With DD-RSH-CAM, we obtain for La(i) in orthorhombic lanthanum scandate [Pnma] (remark: further charges may be stable) a transition level above valence band (+3/+2) of 4.91 eV, a transition level below conduction band (+3/+2) of 2.31 eV, a transition level above valence band (+2/+1) of 5.50 eV, a transition level below conduction band (+2/+1) of 1.72 eV, a transition level above valence band (+1/-1) of 5.56 eV and a transition level below conduction band (+1/-1) of 1.66 eV.

With DD-RSH-CAM, we obtain for Mn(i) in wurtzite zinc oxide [P6_3mc] a transition level above valence band (+3/+2) of 0.73 eV and a transition level below conduction band (+3/+2) of 3.19 eV.

With HSE06 hybrid DFT, we obtain for F on S's site in Ag2GeTeS2 [Imm2] a transition level above valence band (+1/0) of 0.97 eV and a transition level below conduction band (+1/0) of 0.02 eV.

Calculations on N(S) in calcium zinc oxysulfide (CaZnOS) [P6_3mc] with r2SCAN with HSE06 band edges yield a transition level above valence band (0/-1) of 1.14 eV and a transition level below conduction band (0/-1) of 2.90 eV.

With DD-RSH-CAM, we obtain for v(I) in lead bromide iodide (PbIBr) [Pnma] (remark: further charges may be stable) a transition level above valence band (+1/-1) of 2.81 eV and a transition level below conduction band (+1/-1) of 0.81 eV.

Calculations on H(i) in ordered Ga0.5Al1.5O3 [R-3] with HSE06 hybrid DFT yield a transition level above valence band (+1/-1) of 5.06 eV and a transition level below conduction band (+1/-1) of 1.82 eV.

With r2SCAN+rVV10 with HSE06 band edges, we obtain for Y(Ba) in BaYCuTe3 [Cmcm] a transition level above valence band (+1/0) of 1.13 eV and a transition level below conduction band (+1/0) of 0.03 eV.

Calculations on S vacancy in Ba6Te3SeS2 [C2/m] with HSE06 hybrid DFT (remark: further charges may be stable) yield a transition level above valence band (+2/+1) of 1.19 eV, a transition level below conduction band (+2/+1) of 1.16 eV, a transition level above valence band (+1/0) of 2.24 eV and a transition level below conduction band (+1/0) of 0.11 eV.

With HSE06 hybrid DFT, we obtain for Si(Mg) in magnesium orthosilicate (Mg2SiO4) [P-3m1] (crystallographic site 3f, (x, y, z) = (0.5, 0, 0.5)) (remark: further charges may be stable) a transition level above valence band (+2/0) of 5.36 eV and a transition level below conduction band (+2/0) of 1.31 eV.

With DD-RSH-CAM, we obtain for Al(Zn) in LiZn(CO3)(OH) [Pmn2_1] (remark: further charges may be stable) a transition level above valence band (+1/-1) of 7.43 eV and a transition level below conduction band (+1/-1) of 1.59 eV.

Calculations on H(i) in MgGaF5 [C222_1] with HSE06 hybrid DFT yield a transition level above valence band (+1/-1) of 6.63 eV and a transition level below conduction band (+1/-1) of 1.70 eV.

Calculations on Zr(La) in lanthanum rhodate (LaRhO3) [Pnma] with DD-RSH-CAM (remark: further charges may be stable) yield a transition level above valence band (+1/0) of 2.28 eV and a transition level below conduction band (+1/0) of 0.32 eV.

With DD-RSH-CAM, we obtain for As(N) in 2H-aluminum nitride (remark: further charges may be stable) a transition level above valence band (0/-1) of 6.39 eV and a transition level below conduction band (0/-1) of 0.08 eV.

Calculations on F(O) in Ba3ZnON2 [P4/mmm] with HSE06 hybrid DFT (remark: further charges may be stable) yield a transition level above valence band (+1/0) of 1.29 eV and a transition level below conduction band (+1/0) of 0.00 eV.

Calculations on Ag(Ca) in orthorhombic calcium hydride with r2SCAN with HSE06 band edges (remark: further charges may be stable) yield a transition level above valence band (+3/+1) of 1.35 eV, a transition level below conduction band (+3/+1) of 2.71 eV, a transition level above valence band (+1/-1) of 1.66 eV and a transition level below conduction band (+1/-1) of 2.39 eV.

Calculations on v(Ga) in ordered Ga0.75Al0.25Sb [P-43m] with HSE06 hybrid DFT yield a transition level above valence band (+1/-1) of 0.20 eV, a transition level below conduction band (+1/-1) of 0.86 eV, a transition level above valence band (-1/-2) of 0.38 eV, a transition level below conduction band (-1/-2) of 0.69 eV, a transition level above valence band (-2/-3) of 0.53 eV and a transition level below conduction band (-2/-3) of 0.54 eV.